Simulation summary

* Cu2Bi2HfO4S2 (Fmmm): DFT-PBEsol conventional cell volume 623.4 Å³, number of atoms in the cell 44, volume per atom 14.17 Å³
* Fe3Si (Fm-3m): SevenNet-0 (machine-learned potential) conventional cell volume (16 atoms) 176.1 Å³
* Ag2HfTe3 (C2/m): r2SCAN+rVV10 conventional cell volume (Z = 4) 660.2 Å³
* PtOsP8F24 (R3m): HSE06+D3 conventional cell volume (hexagonal axes, 102 atoms) 1631 Å³
* MgVO3 (Cmcm): TM conventional cell volume 279.7 Å³, number of atoms in the cell 20
* Bi2TeO4Br2 (Imm2): r2SCAN+rVV10 conventional cell volume 330.5 Å³, number of atoms in the cell 18
* In2GaAlN4 (P3m1): SevenNet-0 (machine-learned potential) conventional cell volume 108.4 Å³, number of formula units Z 1
* CuMnP (P-62m): MACE-MPA-0 (machine-learned potential) (remark: doubtful: it relaxed to a cell whose proportions differ from the given one's by over 8%) conventional cell volume (9 atoms) 113.1 Å³, volume per atom 12.56 Å³